Computed values

According to r2SCAN meta-GGA, Ga$_{3}$InN$_{4}$ in P3m1 has an effective mass of electrons in the (001) plane of 0.15 m₀ and an electron effective mass along c of 0.14 m₀.
At the r²SCAN+U+rVV10 level, CrMnCl$_{6}$ in C2 shows a largest spin magnetic moment in an atom-centered sphere of 3.79 μB.
At the PET-OMAD-S+D3(BJ) (machine-learned potential) level, As$_{4}$S$_{3}$O in P1 ((001) biaxial strain, ε = -1.5%) shows a lowest optical-branch frequency at the BZ center (negative for an imaginary mode) of 46.35 cm^-1.
According to r2SCAN meta-GGA, YP$_{7}$ in P2$_{1}$/c has a bulk modulus B$_{0}$ of 63 GPa.
According to r²SCAN with HSE06 band edges, oxygen-site fluorine in Sn$_{3}$TiO$_{8}$ in Immm (8m site at (0.24, 0, 0.19)) (remark: further charges may be stable) has a donor level (+/0) above E$_{v}$ of 3.04 eV and a donor ionization energy (+/0) of 0.72 eV.
At the r2SCAN meta-GGA level, In$_{3}$Cu$_{7}$ in P$\bar{1}$ shows a bare Drude plasma energy of 4.96 eV, a lowest principal unscreened plasma frequency of 4.42 eV, an energy of the lowest-lying plasmon of 12.60 eV, a −ε′/ε″ (633 nm) of 0.44, a fraction of incident sunlight absorbed by an opaque specimen of 28 % and a T$_{lum}$ (film thickness 10 nm) of 17 %.
At the r²SCAN+rVV10 level, a TiGe$_{2}$(111) (Fddd)/PrHg(100) (Pm$\bar{3}$m) junction shows a work of separation W$_{sep}$ of 2.78 J/m2, a shortest film–substrate distance of 2.87 angstrom and a work function of the film minus that of the substrate of 1.24 eV.
According to HSE06 hybrid DFT, FePO$_{4}$ in I$\bar{4}$ has a theoretical E$_{g}$ (direct) of 4.52 eV.
At the r2SCAN meta-GGA level, the XPS As 3d signal of chalcopyrite MgGeAs$_{2}$ (reference: arsenic, in space group 166) shows a core-electron binding energy (CEBE) measured from the VB top of 40.16 eV, a core-level binding energy shift of -1.54 eV, a core-level binding energy shift due to initial-state effects of -1.87 eV and a final-state contribution to the core-level shift of 0.33 eV.
At the optB88-vdW level, NaVSi2O6 in C2/c shows a C$_{33}$ of 262 GPa, a C$_{44}$ of 60.4 GPa and a C$_{66}$ of 93.3 GPa.
According to HSE06 hybrid DFT, C on O's site next to Ta on Hf's site in monoclinic HfO2 in P21/c has a transition level (4+/3+) above E$_{v}$ of 2.43 eV, a transition level (4+/3+) below E$_{c}$ of 3.26 eV, a triple donor level (3+/2+) above E$_{v}$ of 2.51 eV, a triple donor level (3+/2+) below E$_{c}$ of 3.18 eV, a transition level (2+/-) above E$_{v}$ of 2.65 eV and a transition level (2+/-) below E$_{c}$ of 3.04 eV.
At the r2SCAN meta-GGA level, Al$_{2}$NiY in Cmmm shows a plasma energy of 5.02 eV, a r.m.s. Fermi speed of 5.29 ×10⁵ m/s, a bulk resistivity × electron mean free path of 11.0 ×10⁻¹⁶ Ω m², a minimum unscreened plasma frequency of 2.74 eV, a largest principal plasma frequency of 6.47 eV and a resistivity scaling figure of merit ρλ for the best axis of 6.60 ×10⁻¹⁶ Ω m².